Within r²SCAN, Sc2WOs4IrB2 (P4/mbm) is found to have a volume of the unit cell of 272.6 Å³ and a number of formula units Z of 2.

Rb3PaSn2Te6 (C2/m) was studied in r²SCAN+rVV10, where its conventional cell volume equals 911.5 Å³ and its number of atoms in the cell equals 24.

Within PBE, C14 ScOs2 is found to have a volume of the unit cell of 201.1 Å³ and a number of formula units Z of 4.

Within r²SCAN, Ca2La4Ni3N6 (Immm) is found to have a unit cell volume (30 atoms) of 497.4 Å³.

Within r²SCAN, Ba3VTe5 (P6_3/mcm) is found to have a volume of the conventional unit cell (Z = 2) of 613.1 Å³.

Within MACE-MPA-0 (machine-learned potential), Cr3Si-type V3Pt is found to have a cell volume V of 111.1 Å³, a number of formula units Z of 2 and a volume per atom of 13.88 Å³.

Within PBE, ordered Ge0.5Sn0.5O2 (P6_3mc) is found to have a unit cell volume (12 atoms) of 302.2 Å³ and a volume per atom of 25.18 Å³.

BaTi2SnO6 (P4/mmm) was studied in MACE-MPA-0+D3(BJ) (machine-learned potential), where its unit-cell volume (Z = 1) equals 125.1 Å³.

BaAg (Pnma) was studied in r²SCAN, where its volume of the unit cell equals 289.3 Å³ and its number of atoms in the cell equals 8.

Within HSE06, NaKSeO4 (I-4) is found to have a conventional cell volume (Z = 2) of 291.0 Å³.

Heusler Co2TaGa was studied in r²SCAN, where its unit cell volume (Z = 4) equals 206.6 Å³ and its volume per atom equals 12.91 Å³.

LiAgSn2Te2F2 (P-4m2) was studied in PBEsol, where its unit-cell volume equals 166.2 Å³, its number of atoms in the cell equals 8 and its volume per atom equals 20.78 Å³.